- PrFeSiGe in Amm2: PBEsol (remark: another spin order may be lower) net moment per formula unit 1.85 μB
- SrTaCu2As3 in Pnma: r²SCAN+rVV10 net moment per formula unit 0.00 μB
- Sc10In3Sb3 in P-62m: r²SCAN total spin moment per formula unit 1.22 μB
- MgMnRh2 in R-3m: MS-B86bl net moment 0.00 μB/formula unit
- NaPb2CeS4 in P2/m: r²SCAN+rVV10 net magnetic moment per formula unit 0.00 μB
- Mn4S2TeSe in P-6m2: PBEsol (remark: not the ground state; doubtful) magnetic moment 15.38 μB per formula unit
- Rb2ReCl6 in Fm-3m: PBEsol (remark: other calculations of this phase find no net moment) magnetic moment 3.00 μB per formula unit
- rock-salt MnN in Fm-3m: r²SCAN net magnetic moment 0.00 μB per formula unit
- MgSn5N4 in P2/m: r²SCAN+rVV10 magnetic moment 0.00 μB/formula unit
- Ag2IrGa in Amm2: r²SCAN net magnetic moment 0.00 μB per formula unit
- ScGaO3 in C2/m: r²SCAN+rVV10 total magnetic moment per formula unit 0.00 μB
- TiRuAs in P-62m: r²SCAN+rVV10 magnetic moment 0.00 μB per formula unit